Calculated properties

mixed-valence perovskite CsAuCl₃, evaluated at temperature T = 300 K; r2SCAN+rVV10; median mean free path of heat-carrying phonons 4.7 nm; median group velocity vg of the heat carriers 1.3 km s⁻¹; median phonon scattering time for heat-carrying modes 3.4 ps